DFT results

Antisite indium on the silver sublattice in ordered AgInTe₀.₅Se₁.₅ (space group C2) was studied in hybrid DFT (HSE06) (remark: further charges may be stable), where its (2+/+) double donor level above the valence band equals 0.88 eV, its (2+/+) double donor level below the conduction band equals 0.04 eV, its (+/0) donor level above the valence band equals 0.92 eV and its donor ionization energy (+/0) equals 0.01 eV.
fergusonite lanthanum niobate (space group C2/c) was studied in r2SCAN shifted to the HSE06 gap, where its static refractive index n(0) equals 2.08, its electronic contribution to the dielectric constant equals 4.32, its refractive index at 589 nm equals 2.12, its long-wavelength refractive-index anisotropy equals 0.081, its birefringence at 589 nm equals 0.090 and its Abbe coefficient equals 36. When it is measured, the refractive index is 2.2 (at 589 nm, greatest principal value).
β-gallium(III) selenide (space group Cc) (shear strain of +5.4% between the [100] and [010] directions) was studied in PET-OMat-S (machine-learned potential), where its E(ε) − E(0) equals 5.061 meV per atom and its τ equals 1.155 GPa.
Within DFT (r2SCAN), CrMgCa₂N₄ (space group Pmn2₁) is found to have a distance to the convex hull of 106 meV per atom, a cohesive energy (E_coh) of 4.54 eV/atom and a mass per unit volume of 3.07 g cm⁻³.
Within r2SCAN + spin-orbit coupling, holes in CaBa₂B₆O₁₂ (space group R3̄c) is found to have a Seebeck coefficient α for a doping density of 1e+18/cm³ at 600 K of 764 μV K⁻¹, a Seebeck coefficient α for a doping density of 1e+19/cm³ at 600 K of 566 μV K⁻¹, a Seebeck coefficient α for a doping density of 1e+20/cm³ at 600 K of 367 μV K⁻¹ and a Seebeck coefficient α for a doping density of 1e+21/cm³ at 600 K of 164 μV K⁻¹.
α-silver orthovanadate was studied in DFT (r2SCAN), where its hydrostatic pressure coefficient of the energy gap equals -24.4 meV/GPa, its calculated band gap volume deformation potential equals 1.51 eV, its calculated V(∂Eg^dir/∂V) equals 0.58 eV and its modulus of hydrostatic compression equals 61.9 GPa.
Rh₃Zn₂MgO₈ (space group R3̄m) was studied in DFT (r2SCAN), where its average volume of magnesium atoms by Bader partitioning equals 4.4 Å^3, its average volume of zinc atoms by Bader partitioning equals 11.0 Å^3, its average volume of rhodium atoms by Bader partitioning equals 11.4 Å^3 and its average volume of oxygen atoms by Bader partitioning equals 11.4 Å^3.
Within DFT (PBEsol), Pt₂Rh (space group P3̄m1) is found to have a θD^el of 321.2 K.
Gd2AgHg (space group Fm-3m) was studied in DFT (r2SCAN), where its calculated VBM–CBM gap equals 0.00 eV.
Pd₂YbSi₂ (space group I4/mmm) was studied in DFT (r2SCAN), where its average Bader charge of Yb equals 1.53 e, its average Bader charge of Pd equals -0.81 e and its average Bader charge of Si equals 0.05 e.
Within DFT (r2SCAN), MgSiP₂ (magnesium silicon phosphide) (space group Pna2₁) is found to have a compression modulus of 78 GPa.
KHC₃O₂ (space group P2₁/c) was studied in DFT (r2SCAN) (remark: without LO-TO splitting), where its highest-frequency Γ mode without LO–TO splitting equals 3121 cm⁻¹.